{"compound": "monoclinic BiCdS₂Br", "space_group": "C2/m, No. 12", "system": "Bi_Cd, direct coordinates 0 0 0.5, Wyckoff symbol 2c", "method": "r2SCAN with HSE06 band edges", "remark": "further charges may be stable", "(+1/0) donor level above the valence band [eV]": 2.57, "(+1/0) donor level below the conduction band [eV]": 0.01}
{"compound": "normal spinel magnesium indium sulfide", "system": "In_Mg", "method": "hybrid DFT (HSE06)", "(+1/-1) transition level above the valence band [eV]": 2.54, "(+1/-1) transition level below the conduction band [eV]": 0.21}
{"compound": "rhombohedral CdAlSbS", "space_group": "R3m, No. 160", "system": "C_Sb", "method": "r2SCAN+rVV10 with HSE06 band edges", "(0/-1) acceptor level above the valence band [eV]": 0.05, "(0/-1) acceptor level below the conduction band [eV]": 0.99}
{"compound": "Te2SO7", "space_group": "Pmn21", "system": "Te vacancy", "method": "r2SCAN+rVV10 with HSE06 band edges", "remark": "From another starting structure this defect rearranged the whole cell, so a lower form exists, its energies are upper limits, and its levels may be wrong", "(+2/+1) double donor level above the valence band [eV]": 0.19, "(+2/+1) double donor level below the conduction band [eV]": 4.76, "(+1/-1) transition level above the valence band [eV]": 1.25, "(+1/-1) transition level below the conduction band [eV]": 3.70}
{"compound": "monoclinic K₄B₁₀O₁₅(OH)₄", "space_group": "C2/c, No. 15", "system": "Pm_K, Wyckoff position 8f (0.22, 0.39, 0.35)", "method": "hybrid DFT (HSE06)", "remark": "4f levels left out", "(-1/-2) double acceptor level above the valence band [eV]": 6.29, "(-1/-2) double acceptor level below the conduction band [eV]": 0.72}
{"compound": "tetragonal HgBeTe₂", "space_group": "I4̄2d, No. 122", "system": "V_Te", "method": "DD-RSH-CAM", "(+2/0) transition level above the valence band [eV]": 0.58, "(+2/0) transition level below the conduction band [eV]": 1.54, "(0/-2) transition level above the valence band [eV]": 1.16, "(0/-2) transition level below the conduction band [eV]": 0.96}
{"compound": "rhombohedral Rb₂Cd(SeO₃)₂", "space_group": "R3̄m, No. 166", "system": "Cd_Rb", "method": "hybrid DFT (HSE06)", "(+1/0) donor level above the valence band [eV]": 2.98, "(+1/0) donor level below the conduction band [eV]": 2.46, "(0/-1) acceptor level above the valence band [eV]": 3.36, "(0/-1) acceptor level below the conduction band [eV]": 2.08}
{"compound": "tetragonal NbO(AsO₄)", "space_group": "P4/n, No. 85", "system": "V_O, direct coordinates 0.25 0.25 0.73, Wyckoff symbol 2c", "method": "DD-RSH-CAM", "remark": "further charges may be stable", "(+2/+1) double donor level above the valence band [eV]": 4.52, "(+2/+1) double donor level below the conduction band [eV]": 1.81}
{"compound": "rhombohedral Ba₃W₂O₉", "space_group": "R3̄c, No. 167", "system": "V_O, Wyckoff 18e, x = 0.85, y = 0, z = 0.25", "method": "hybrid DFT (HSE06)", "remark": "further charges may be stable", "(+2/0) transition level above the valence band [eV]": 2.91, "(+2/0) transition level below the conduction band [eV]": 2.10}
{"compound": "chalcopyrite zinc germanium phosphide", "space_group": "I4̄2d, No. 122", "system": "P_Zn", "method": "hybrid DFT (HSE06)", "(+3/+2) triple donor level above the valence band [eV]": 0.20, "(+3/+2) triple donor level below the conduction band [eV]": 1.69, "(+2/+1) double donor level above the valence band [eV]": 0.49, "(+2/+1) double donor level below the conduction band [eV]": 1.40, "(+1/0) donor level above the valence band [eV]": 1.22, "(+1/0) donor level below the conduction band [eV]": 0.67}
{"compound": "rhombohedral GaAl₇O₁₂", "space_group": "R3̄, No. 148", "system": "Mg_Ga", "method": "r2SCAN with HSE06 band edges", "remark": "further charges may be stable", "(0/-1) acceptor level above the valence band [eV]": 1.52, "(0/-1) acceptor level below the conduction band [eV]": 5.88}
{"compound": "parawollastonite (calcium metasilicate)", "space_group": "P2₁/c, No. 14", "system": "V_O, Wyckoff 4e, x = 0.24, y = 0.63, z = 0.01", "method": "r2SCAN with HSE06 band edges", "(+2/0) transition level above the valence band [eV]": 3.44, "(+2/0) transition level below the conduction band [eV]": 3.27, "(0/-1) acceptor level above the valence band [eV]": 6.50, "(0/-1) acceptor level below the conduction band [eV]": 0.21}
{"compound": "tetragonal ThNBr (thorium nitride bromide)", "space_group": "P4/nmm, No. 129", "system": "C_N", "method": "hybrid DFT (HSE06)", "remark": "further charges may be stable", "(+3/-1) transition level above the valence band [eV]": 1.61, "(+3/-1) transition level below the conduction band [eV]": 2.02}
{"compound": "a-Ga₂O₃", "system": "As_Ga, site-averaged", "method": "DFT (r2SCAN)", "remark": "the same calculation in HSE06 failed its lab check; a learned potential made the glass", "(+2/+1) double donor level above the valence band [eV]": 1.96, "(+1/0) donor level above the valence band [eV]": 1.04, "(0/-1) acceptor level above the valence band [eV]": 3.73, "(+2/0) transition level above the valence band [eV]": 1.50}
{"compound": "LaNbO4", "space_group": "I41/a", "system": "interstitial Nb", "method": "DD-RSH-CAM", "(+2/+1) double donor level above the valence band [eV]": 4.38, "(+2/+1) double donor level below the conduction band [eV]": 2.67, "(+1/0) donor level above the valence band [eV]": 5.28, "(+1/0) donor level below the conduction band [eV]": 1.77, "(0/-1) acceptor level above the valence band [eV]": 5.55, "(0/-1) acceptor level below the conduction band [eV]": 1.50}
{"compound": "rhombohedral MgGeTe₂", "space_group": "R3̄m, No. 166", "system": "Al_Mg", "method": "r2SCAN+rVV10 with HSE06 band edges", "remark": "further charges may be stable", "(+1/-1) transition level above the valence band [eV]": 0.39, "(+1/-1) transition level below the conduction band [eV]": 0.24}
{"compound": "monoclinic BiInS₃", "space_group": "P2₁/m, No. 11", "system": "V_Bi", "method": "r2SCAN+rVV10 with HSE06 band edges", "(+2/+1) double donor level above the valence band [eV]": 0.22, "(+2/+1) double donor level below the conduction band [eV]": 1.75, "(+1/-1) transition level above the valence band [eV]": 1.02, "(+1/-1) transition level below the conduction band [eV]": 0.95, "(-1/-3) transition level above the valence band [eV]": 1.08, "(-1/-3) transition level below the conduction band [eV]": 0.89}
{"compound": "monoclinic HfAs₈O₁₈", "space_group": "C2/c, No. 15", "system": "Hᵢ", "method": "hybrid DFT (HSE06)", "(+1/-1) transition level above the valence band [eV]": 3.03, "(+1/-1) transition level below the conduction band [eV]": 2.12}
{"compound": "monoclinic Cu₂CdGeTe₃S", "space_group": "Cm, No. 8", "system": "N_S", "method": "r2SCAN+rVV10 with HSE06 band edges", "(0/-1) acceptor level above the valence band [eV]": 0.03, "(0/-1) acceptor level below the conduction band [eV]": 0.73}
{"compound": "tetragonal AcSF", "space_group": "P4/nmm, No. 129", "system": "O_F", "method": "hybrid DFT (HSE06)", "(+1/-1) transition level above the valence band [eV]": 0.84, "(+1/-1) transition level below the conduction band [eV]": 2.07}
{"compound": "orthorhombic AgNiSbS₃", "space_group": "P2₁2₁2₁, No. 19", "system": "N_S, position 4a, x/a = 0.16, y/b = 0.12, z/c = 0.91", "method": "r2SCAN with HSE06 band edges", "(+1/-1) transition level above the valence band [eV]": 0.46, "(+1/-1) transition level below the conduction band [eV]": 1.26}
{"compound": "monoclinic PdSeO₄ (palladium selenate)", "space_group": "C2/c, No. 15", "system": "Cl_O, Wyckoff position 8f (0.02, 0.23, 0.08)", "method": "hybrid DFT (HSE06)", "(+1/0) donor level above the valence band [eV]": 0.26, "(+1/0) donor level below the conduction band [eV]": 3.04, "(0/-1) acceptor level above the valence band [eV]": 1.51, "(0/-1) acceptor level below the conduction band [eV]": 1.79}
{"compound": "beta-silicon nitride", "system": "nearest-neighbor O_N–Ge_Si pair", "method": "hybrid DFT (HSE06)", "remark": "the host may rearrange around Ge_Si–O_N(-3); some electrons of Ge_Si–O_N(-3) may be the host's own", "(-1/-3) transition level above the valence band [eV]": 5.64, "(-1/-3) transition level below the conduction band [eV]": 0.14}
{"compound": "triclinic La₂W₂O₉", "system": "Mg_La, site multiplicity 2, Wyckoff letter i, coordinates 0.34, 0.85, 0.74", "method": "hybrid DFT (HSE06)", "(+3/+1) transition level above the valence band [eV]": 1.01, "(+3/+1) transition level below the conduction band [eV]": 3.48, "(+1/-1) transition level above the valence band [eV]": 1.21, "(+1/-1) transition level below the conduction band [eV]": 3.28}